First-principles data

ordered InP0.8Sb0.2 (#8)
functional: LDA
enthalpy of formation: -0.18 eV atom⁻¹

CoNi3Cu4 (#99), neutral vacant Co site, 32-atom supercell, elemental reference states
functional: MACE-MPA-0 (machine-learned potential)
defect formation energy: 1.22 eV

ZrMoSe4 (#8), two-dimensional (2D) nanosheet, number of layers: 1
functional: HSE06+D3(BJ)
theoretical energy band gap: 0.79 eV

YGeF7 (#4), electrons as charge carriers
functional: r2SCAN+SOC
max. power factor/τ (T = 300 K): 3.6 ×10¹⁰ W/(m K² s)
max. power factor/τ (T = 600 K): 8.9 ×10¹⁰ W/(m K² s)
max. power factor/τ (T = 900 K): 13 ×10¹⁰ W/(m K² s)

PbSnO3 (R-3c)
functional: r2SCAN+rVV10
onset energy of strong light absorption (abs. coeff. 10/μm): 3.679 eV
589 nm reflectivity: 17.83 %
refractive index at 589 nm: 2.462
extinction coefficient at 589 nm: 0.000
refractive index at 193 nm: 2.464
extinction coefficient at 193 nm: 1.594

beta-V2O5 (P21/m), Pb substituting for V (4-fold site), 1 in 8
functional: r2SCAN+rVV10
ΔE_sub: 7.59 eV

Ba4Ag2N (#139)
functional: r²SCAN
unscreened Drude plasma frequency ħω_p: 2.28 eV
minimum unscreened plasma energy over polarizations: 1.62 eV
lowest plasmon frequency: 3.87 eV
above-plasmon transparency window width: 0.00 eV
αs (opaque sample): 56 %
T_vis of a 10 nm film: 53 %

Sr4Bi2Sb (#122), Sn-for-Sb substitution, 1/4 substitution
functional: r²SCAN
DOS near EF (about ±0.4 eV): 0.608 states/eV per atom

a-ZnO–ZrO2 (80 mol% ZnO, 20 mol% ZrO2)
functional: r²SCAN
remark: a learned potential made the glass
εs: 15.575

CaZn2 (#74)
functional: BLYP
c33: 37.1 GPa
c44: 18.9 GPa
c66: 14.9 GPa

Ti6ZnBi (#187)
functional: r²SCAN
asymptotic Curie temperature: -270 K

C2H8Mn2N2Se2 (#61)
functional: r2SCAN+rVV10
m*h,a: 1.4 m_0
mh* along c: 3.8 m_0

Na3AgO2 (#72), vacant O site
functional: r2SCAN with HSE06 band edges
remark: further charges may be stable
PL band width W(300 K) for electron capture by the +1 state: 0.37 eV

Zr5N6 (#12)
functional: r²SCAN
elastic constant C44: 139 GPa
elastic constant C55: 159 GPa
elastic constant C66: 147 GPa
elastic constant C15: -4.3 GPa
elastic constant C25: 12.7 GPa
elastic constant C35: 1.5 GPa

C5H7N5O2S (P21/c)
functional: r2SCAN+rVV10
E_above_hull: 360 meV per atom
E_coh per atom: 4.46 eV atom⁻¹
theoretical density: 1.62 g/cm3

La3YS4 (#65)
functional: r²SCAN
ωp: 5.19 eV
rms band velocity at the Fermi level: 6.60 ×10⁵ m/s
ρ0λ product: 13.0 ×10⁻¹⁶ Ω m²
plasma frequency along the direction where it is lowest: 5.17 eV
maximum plasma energy ħω_p: 5.24 eV
resistivity–mean free path product along the best axis: 12.8 ×10⁻¹⁶ Ω m²

Ag2Au8Zn3 (#65)
functional: r²SCAN
electronic density of states N(EF) with SO coupling: 0.27 per eV per atom

Pt3CuAl2 (#156), (0001) biaxial strain, ε = +1.2%
functional: EAM (force field)
remark: doubtful: it relaxed to a cell whose proportions differ from the given one's by over 8%
lowest optical-branch frequency at the BZ center (negative for an imaginary mode): 36.20 cm^-1

Bi4CdS7 (Cm)
functional: r2SCAN+rVV10
enthalpy of formation: -0.49 eV atom⁻¹

RhCuGa4 (#141)
functional: r²SCAN
average volume of rhodium atoms by Bader partitioning: 20.1 Å3
average volume of copper atoms by Bader partitioning: 15.1 Å3
average volume of gallium atoms by Bader partitioning: 15.6 Å3

TlCu2ICl2 (#11)
functional: r2SCAN+rVV10
average volume of thallium atoms by Bader partitioning: 29.7 Å3
average volume of copper atoms by Bader partitioning: 13.0 Å3
average volume of iodine atoms by Bader partitioning: 38.1 Å3
average volume of chlorine atoms by Bader partitioning: 26.5 Å3

Ag2CdGeS4 (#31)
functional: r2SCAN+rVV10
theoretical energy band gap: 1.07 eV
measured: Ag2CdGeS4 (orthorhombic, Pna2_1, Pna21): band gap 2.32 eV

VPt6Zn (#123)
functional: r²SCAN
mean local plus induced spin moment per V atom: 0.87 Bohr magnetons

ordered Hg0.25Zn0.75Te (#121)
functional: r²SCAN
magnetic moment per atom: 0.00 μB per atom